DFT results

Q: What does r2SCAN meta-GGA give for CaMgOS (space group Pca21)?
A: The m$_{e}$* is 0.53 mₑ.

Q: What does r2SCAN meta-GGA give for MoTeO6 (space group R-3)?
A: The m$_{e}$* is 0.78 mₑ.

Q: What does TASK give for KTlO (space group C2/m) (-2.4% strain applied along the [010] axis)?
A: The m$_{e}$* is 0.51 mₑ.

Q: What does HSE06+D3 give for C$_{10}$H$_{8}$N$_{6}$ (space group P2$_{1}$) (at p = 1.5 GPa)?
A: The m$_{e}$* is 3.75 mₑ.

Q: What does r2SCAN meta-GGA give for Li$_{3}$Mg$_{2}$RuO$_{6}$ (space group C2/m)?
A: The m$_{e}$* is 5.30 mₑ.

Q: What does r2SCAN meta-GGA give for K2CdThTe3S (space group Pm)?
A: The m$_{e}$* is 0.58 mₑ.

Task: estimate the r²SCAN+rVV10 result for NaTlNpTe$_{3}$ (space group P2$_{1}$/m).
Answer: m$_{e}$* 13.00 mₑ

Task: estimate the r2SCAN meta-GGA result for Tl3NpF8 (space group Pm-3m).
Answer: m$_{e}$* 12.00 mₑ